First-principles data

Compound  Space group  Method  Remark  Calculated E_gap [eV]  experiment
Sr2P  Pnnm  GAM  -  0.00  -
KNa2BiBr6  R3  r²SCAN  -  4.02  -
KTbO2  R-3m  HSE  4f levels left out  5.47  -
BaMo(PO4)2  P-1  GW (G₀W₀@r2SCAN)  -  2.31  -
NaIn2NpCl6  C2/m  HSE  -  2.91  -
cadmium sulphide  P63mc  HSE  -  2.18  CdS (cubic, F-43m): band gap 2.41 eV
C11H14OS  P-1  HSE  -  4.14  -
spinel zinc gallate  -  HSE  -  4.46  -